First-principles data

We ran r2SCAN on cubic ZnPt6Ta (Fm-3m, cubic) and found that its total spin moment is 0.00 μB/formula unit.